SnGe₈Si₃ (No. 25) by DFT-PBEsol => conventional cell volume (12 atoms) 274.7 Å³, volume per atom 22.89 Å³
Hf4CN2 (I4/mmm) by DFT-r2SCAN => unit cell volume 189.8 Å³, number of atoms in the cell 14, volume per atom 13.56 Å³
L12 AlCu₃ (No. 221) by DFT-PBEsol => unit cell volume 48.08 Å³, number of formula units Z 1
Bi₃Sr (No. 221) by MACE-MPA-0 (machine-learned potential) => conventional cell volume (4 atoms) 131.2 Å³
Ni₂KTe₂ (No. 139) by DFT-r2SCAN => unit cell volume (Z = 2) 240.3 Å³, volume per atom 24.03 Å³
Tl2SnZn2Te4 (C2/m) by DFT-PBEsol => unit cell volume 542.9 Å³, number of formula units Z 2
CuVTi (No. 129) by DFT-r2SCAN => volume of the unit cell (6 atoms) 84.00 Å³
FeB-type HfSi by revPBE => unit cell volume (8 atoms) 139.3 Å³
ordered K₃AgI₀.₅Br₁.₅ (No. 5) by PET-MAD-S 1.6 (machine-learned potential) => volume of the conventional unit cell 938.5 Å³, number of atoms in the cell 24, volume per atom 39.11 Å³
Nb₄Ta₆O₂₂BrF₃ (No. 1) by r2SCAN+D4 => unit cell volume 1086 Å³, number of atoms in the cell 72, volume per atom 15.08 Å³
Pd₆Ti₂HfZr₃ (No. 65) by MS-PBEl => volume of the conventional unit cell (Z = 2) 419.4 Å³
Sc3C (P63/mcm) by DFT-PBEsol => unit cell volume 159.0 Å³, number of atoms in the cell 8
C₉H₃Cl₂NO₂S (No. 15) by r2SCAN+D3(BJ) => volume of the conventional unit cell 1861 Å³, number of atoms in the cell 144
Ti5Co (Cmmm) by DFT-r2SCAN => conventional cell volume (Z = 2) 187.6 Å³
ZnGeN2 (P-6m2) by DFT (LDA) => cell volume (Z = 1) 49.13 Å³
CrAuS₂ (No. 166) by PET-OMat-S (machine-learned potential) => unit cell volume (hexagonal axes) 232.5 Å³, number of atoms in the cell 12
ordered GaP₀.₄As₀.₆ (No. 160) by DFT-PBE => volume of the unit cell (hexagonal axes, 30 atoms) 682.6 Å³
Ag₄RuTi₃ (No. 123) by DFT-PBEsol => volume of the unit cell 126.4 Å³, number of formula units Z 1
BaCaCdSb2 (Cmc21) by DFT-r2SCAN => volume of the unit cell 669.2 Å³, number of atoms in the cell 20
Mg3RhIn (Cmcm) by DFT-r2SCAN => unit cell volume (Z = 4) 389.8 Å³, volume per atom 19.49 Å³
AgPtMg₂ (No. 123) by DFT-PBEsol => unit-cell volume 66.02 Å³, number of atoms in the cell 4
GaInAu₂ (No. 194) by DFT-r2SCAN => unit cell volume 165.8 Å³, number of formula units Z 2
Ta₂SiC (No. 194) by DFT-r2SCAN => volume of the conventional unit cell (8 atoms) 109.8 Å³
Pd₂HfMg (No. 225) by HSE12+SOC => unit cell volume 272.6 Å³, number of formula units Z 4, volume per atom 17.04 Å³